Simulation summary

Nb2ScLuSi2 [P4mm] was studied in PBEsol+DMFT, where its Sommerfeld parameter γ equals 19.536 mJ/(mol K²).

Within DFT-PBEsol, B2 InNi is found to have an orientation-averaged linear thermal expansion coefficient α_L(300 K) of 17.30 ppm/°C, a mean Gruneisen parameter ⟨γ⟩ (300 K) of 2.641, a heat capacity at 300 K under constant pressure of 50.76 J/(mol K) and a standard entropy at 298.15 K of 78.04 J/(mol K).

Within DFT-r2SCAN, Pd3CdRb2F12 [C2/m] is found to have an energy above hull (E_hull) of 67 meV per atom, an atomization energy per atom of 3.40 eV/atom, an electronic density of states at the Fermi level N(E_F) of 0.05 per eV per atom, a γ_band of 2.2 mJ/(mol K²) and a density of 4.44 g/cm^3.

CeGdPd2P2 [P-3m1] was studied in DFT-r2SCAN, where its energy above hull (E_hull) equals 1 meV per atom, its atomization energy per atom equals 5.19 eV/atom, its electronic density of states at the Fermi level N(E_F) equals 0.22 per eV per atom, its γ_band equals 3.12 mJ/(mol K²) and its density equals 7.99 g/cm^3.

Sr2MgSbO6 [R-3] was studied in DFT-r2SCAN, where its energy above hull (E_hull) equals 36 meV per atom, its atomization energy per atom equals 4.97 eV/atom, its electronic density of states at the Fermi level N(E_F) equals 0.43 per eV per atom, its γ_band equals 10.1 mJ/(mol K²), its density equals 5.43 g/cm^3 and its DFT+SOC formation energy equals -2.474 eV/atom.

TaCrCuS4 [Imma] was studied in DFT-r2SCAN, where its energy above hull (E_hull) equals 46 meV per atom, its atomization energy per atom equals 4.84 eV/atom, its electronic density of states at the Fermi level N(E_F) equals 0.33 per eV per atom, its γ_band equals 5.39 mJ/(mol K²), its density equals 5.69 g/cm^3 and its DFT+SOC formation energy equals -0.962 eV/atom.

Within DFT-r2SCAN, Rh6CrMg [P4/mmm] is found to have an energy above hull (E_hull) of 27 meV per atom, an atomization energy per atom of 4.91 eV/atom, an electronic density of states at the Fermi level N(E_F) of 1.00 per eV per atom, a γ_band of 18.80 mJ/(mol K²) and a density of 10.39 g/cm^3.

Within DFT-r2SCAN, Pd5Mg2 [C2/c] is found to have an energy above hull (E_hull) of 29 meV per atom, an atomization energy per atom of 3.91 eV/atom, an electronic density of states at the Fermi level N(E_F) of 0.35 per eV per atom, a γ_band of 5.81 mJ/(mol K²) and a density of 9.00 g/cm^3.

Within DFT-r2SCAN, LiCeGe2 [Pnma] is found to have an energy above hull (E_hull) of 0.0 meV per atom, an atomization energy per atom of 4.06 eV/atom, an electronic density of states at the Fermi level N(E_F) of 0.27 per eV per atom, a γ_band of 2.52 mJ/(mol K²) and a density of 5.78 g/cm^3.

YbCd(OH)2Cl2 [P3m1] was studied in r2SCAN+rVV10, where its energy above hull (E_hull) equals 55 meV per atom, its atomization energy per atom equals 3.90 eV/atom, its electronic density of states at the Fermi level N(E_F) equals 0.45 per eV per atom, its γ_band equals 8.48 mJ/(mol K²), its density equals 5.28 g/cm^3 and its DFT+SOC formation energy equals -1.828 eV/atom.

Within r2SCAN+rVV10, Cs3LiU2S6 [C2/m] is found to have an energy above hull (E_hull) of 13 meV per atom, an atomization energy per atom of 4.57 eV/atom, an electronic density of states at the Fermi level N(E_F) of 0.17 per eV per atom, a γ_band of 4.9 mJ/(mol K²), a density of 5.17 g/cm^3 and a DFT+SOC formation energy of -1.713 eV/atom.

RhMg5 [C2/m] was studied in DFT-r2SCAN, where its energy above hull (E_hull) equals 42 meV per atom, its atomization energy per atom equals 2.55 eV/atom, its electronic density of states at the Fermi level N(E_F) equals 0.32 per eV per atom, its γ_band equals 4.50 mJ/(mol K²) and its density equals 3.20 g/cm^3.

Within DFT-r2SCAN, Mg2Pd9Sb [P4/mmm] is found to have an energy above hull (E_hull) of 15 meV per atom, an atomization energy per atom of 4.02 eV/atom, an electronic density of states at the Fermi level N(E_F) of 0.82 per eV per atom, a γ_band of 23.2 mJ/(mol K²), a density of 10.05 g/cm^3 and a DFT+SOC formation energy of -0.440 eV/atom.

Ba5RhAg2 [C2/c] was studied in DFT-r2SCAN, where its energy above hull (E_hull) equals 46 meV per atom, its atomization energy per atom equals 2.87 eV/atom, its electronic density of states at the Fermi level N(E_F) equals 0.74 per eV per atom, its γ_band equals 13.92 mJ/(mol K²) and its density equals 5.06 g/cm^3.

Within DFT-r2SCAN, IrSr2 [Fm-3m] is found to have a lowest optical phonon frequency at Γ (imaginary shown as negative) of 105.7 cm-1, an orientation-averaged linear thermal expansion coefficient α_L(300 K) of 14.63 ppm/°C, a mean Gruneisen parameter ⟨γ⟩ (300 K) of 1.377, a heat capacity at 300 K under constant pressure of 76.47 J/(mol K) and a standard entropy at 298.15 K of 143.76 J/(mol K).

Ga2ZnCu4Ti [P4/mmm] was studied in DFT-r2SCAN, where its energy above hull (E_hull) equals 72 meV per atom, its atomization energy per atom equals 3.59 eV/atom, its electronic density of states at the Fermi level N(E_F) equals 0.32 per eV per atom, its γ_band equals 6.16 mJ/(mol K²) and its density equals 8.02 g/cm^3.

Co2Ag4F9 [C2/c] was studied in r2SCAN+U, where its energy above hull (E_hull) equals 56 meV per atom, its electronic density of states at the Fermi level N(E_F) equals 0.41 per eV per atom, its γ_band equals 14.5 mJ/(mol K²) and its density equals 5.64 g/cm^3.

Within a learned potential, harmonic, at constant volume, without any electrons' part, on a structure that the potential relaxed and DFT didn't, TiCu2O3 [Pmmn] is found to have a harmonic heat capacity at 298 K by a learned potential of 118.2 J/(mol K).

Within PBEsol+DMFT, Ni5Co2Sn [I4/mmm] is found to have a Sommerfeld parameter γ of 133.92 mJ/(mol K²).

Within PBEsol+DMFT, In4Fe3 [C2/m] (P = 16 GPa) is found to have a Sommerfeld parameter γ of 85.12 mJ/(mol K²).

Within DFT-r2SCAN, RhYGe [Pnma] is found to have an energy above hull (E_hull) of 0.0 meV per atom, an atomization energy per atom of 5.53 eV/atom, an electronic density of states at the Fermi level N(E_F) of 0.40 per eV per atom, a γ_band of 2.82 mJ/(mol K²) and a density of 7.83 g/cm^3.

ZnCa4O5 [R-3m] was studied in r2SCAN, harmonic, where its r2SCAN ratio of the top to the bottom of the first phonon gap (1 if gapless) equals 1, its zero-point energy (ZPE) calculated with r2SCAN equals 53.9 meV per atom and its phonon entropy at 298 K calculated with r2SCAN equals 212 J/(mol K).

Within DFT-r2SCAN, PtCoW [Imm2] is found to have an energy above hull (E_hull) of 95 meV per atom, an atomization energy per atom of 6.20 eV/atom, an electronic density of states at the Fermi level N(E_F) of 0.54 per eV per atom, a γ_band of 3.84 mJ/(mol K²), a density of 17.53 g/cm^3 and a DFT+SOC formation energy of -0.067 eV/atom.

CuSr2Si [R3m] was studied in first-order quasi-harmonic phonons in HSE06+D3 (with r2SCAN's k-mesh correction), where its HSE06 direction-averaged linear CTE at 300 K equals 11.7 ppm/°C, its mean linear thermal expansion coefficient from 300 to 1000 K calculated with HSE06 equals 12.2 ppm/°C, its HSE06-calculated mean Grüneisen constant at 300 K equals 0.70, its rate of pressure rise with temperature at constant volume (HSE06, 300 K) equals 0.93 MPa/K, its B_Reuss at 300 K from HSE06 equals 25.5 GPa and its heat capacity at constant pressure at 300 K by HSE06 equals 97.2 J/(mol K).